Simulation summary

* trigonal Sn₉Si₂C (#156): GFN1-xTB (tight binding) unit-cell volume (Z = 1) 334.8 Å³, volume per atom 27.90 Å³
* tetragonal GdY₂Zn₃ (#123): r2SCAN meta-GGA unit cell volume (Z = 1) 136.7 Å³
* Ga4AsSb3 (I-42m): vdW-DF-C09 unit cell volume (16 atoms) 442.8 Å³
* zinc-blende SiGe: CHGNet 0.3.0 (machine-learned potential) volume of the conventional unit cell 177.0 Å³, number of formula units Z 4
* tetragonal PrZn₁₁ (#141): r2SCAN meta-GGA unit cell volume 746.9 Å³, number of atoms in the cell 48, volume per atom 15.56 Å³
* Ti2Cu3Ga (P2/m): PET-OMat-S (machine-learned potential) unit cell volume (6 atoms) 84.91 Å³
* NbFe3Te4 (P-43m): DFT (PBEsol) unit-cell volume (Z = 1) 195.9 Å³
* hexagonal YMgNi (#189): r2SCAN meta-GGA volume of the unit cell (9 atoms) 180.4 Å³, volume per atom 20.04 Å³